compound	space group	theory	remark	ΔH<sub>f</sub> [eV/atom]	observed
monoclinic SbO<sub>5</sub>As	C2/c	DFT (r2SCAN)	-	-1.4	-
orthorhombic Ni<sub>3</sub>Sc<sub>2</sub>	Cmce	DFT (LDA)	doubtful: it includes the strain energy of another functional's geometry	-0.5	-
monoclinic Zn<sub>5</sub>S<sub>3</sub>Te<sub>2</sub>	C2	DFT (r2SCAN)	-	-0.8	-
BAlPSb	I212121	hybrid DFT (HSE06)	doubtful: it includes the strain energy of another functional's geometry	0.0	-
tetragonal Pt<sub>3</sub>Ca<sub>2</sub>Sb<sub>4</sub>	I4/mmm	DFT (r2SCAN)	-	-0.8	-
orthorhombic Mn<sub>2</sub>B<sub>2</sub>Ge	Cmmm	DFT-PBEsol	-	-0.2	-
rhombohedral NaNbO<sub>3</sub> (sodium metaniobate)	R3c	DFT (r2SCAN)	-	-2.7	NaNbO3 (Pbcm): formation enthalpy = -1315.9 kJ/mol (298 K)
Rb3Fe2Cl9	P-3m1	r2SCAN+U+rVV10	-	-1.6	-
scheelite-type barium tungsten oxide	I4<sub>1</sub>/a	AM05	-	-2.7	formation enthalpy = -407 kcal/mol (298 K)
cubic GaNiBa	P2<sub>1</sub>3	DFT (r2SCAN)	-	-0.3	-
AgAsO3	C2/m	DFT (r2SCAN)	-	-1.0	-
Gd2SbO2	I4/mmm	DFT (r2SCAN)	doubtful: it includes the strain energy of another functional's geometry	-2.9	-
rhombohedral Ga<sub>3</sub>SiO<sub>6</sub>	R-3	DFT (r2SCAN)	-	-2.0	-
rhombohedral RbCN	R3m	hybrid DFT (HSE06)	-	-0.3	RbCN (Fm-3m): formation enthalpy = -117 kJ/mol, or -0.404 eV/atom (298.15 K)
Gd2YN3	P-3m1	DFT (r2SCAN)	-	-1.8	-
orthorhombic NbP (niobium monophosphide)	Pnma	MS0	doubtful: it includes the strain energy of another functional's geometry	-0.7	-
rhombohedral Ga<sub>2</sub>In<sub>3</sub>As<sub>4</sub>P	R3m	hybrid DFT (HSE06)	doubtful: it includes the strain energy of another functional's geometry	-0.4	-
rhombohedral Tc<sub>6</sub>MoN	R-3	DFT (r2SCAN)	-	0.0	-
trigonal W<sub>3</sub>Ta<sub>2</sub>Mo	P-3m1	DFT (LDA)	doubtful: it includes the strain energy of another functional's geometry	-0.1	-
monoclinic Al<sub>4</sub>Au<sub>2</sub>Ca<sub>3</sub>	C2/m	DFT (r2SCAN)	-	-0.5	-
cubic WSi	P2<sub>1</sub>3	DFT (r2SCAN)	-	-0.2	-
Ti3S3Se2Te	P3m1	r2SCAN+D3(BJ)	doubtful: it includes the strain energy of another functional's geometry	-1.2	-
orthorhombic Pt<sub>4</sub>RuCr	Amm2	DFT (r2SCAN)	doubtful	-0.1	-
orthorhombic Zn<sub>2</sub>Mg<sub>2</sub>CsP<sub>3</sub>	Pmmm	DFT (r2SCAN)	-	-0.6	-